Simulation summary

- InAl<sub>2</sub>PAs<sub>2</sub> (space group P3m1), -0.75% uniaxial strain along [1-100]: GGA-PBEsol average Poisson strain 0.202 %
- CaCN2 (space group R-3m), +3% uniaxial strain along [0001]: GGA-PBEsol average Poisson strain -1.136 %
- GaAl<sub>3</sub>N<sub>4</sub> (space group P-4m2), +2% uniaxial strain along [001]: GGA-PBEsol average Poisson strain -0.686 %
- rhombohedral BaTiO3 (space group R3m), +1.5% uniaxial strain along [0001]: GGA-PBEsol average Poisson strain -0.176 %
- NbMoS<sub>4</sub> (space group P-6m2), +0.5% uniaxial strain along [11-20]: PBE+D3(BJ) average Poisson strain -0.092 %
- B<sub>2</sub>NP (space group P3m1), +2.4% uniaxial strain along [1-100]: GGA-PBEsol average Poisson strain -0.346 %
- hexagonal InGaO<sub>3</sub> (space group P6<sub>3</sub>/mmc), -0.8% uniaxial strain along [0001]: GGA-PBEsol average Poisson strain 0.255 %
- GeSi<sub>3</sub> (space group P3m1), -1% uniaxial strain along [0001]: r²SCAN average Poisson strain 0.135 %
- calcium carbide-I (space group I4/mmm), +3% uniaxial strain along [110]: r²SCAN average Poisson strain -0.353 %
- Ti<sub>2</sub>CSn MAX phase (space group P6<sub>3</sub>/mmc), -2% uniaxial strain along [0001]: GGA-PBEsol average Poisson strain 0.449 %
- ScGaAl<sub>2</sub>N<sub>4</sub> (space group P4mm), -1% uniaxial strain along [001]: GGA-PBEsol average Poisson strain 0.301 %
- HfWO<sub>4</sub> (space group P4/mmm), -1.5% uniaxial strain along [001]: GGA-PBEsol average Poisson strain 0.273 %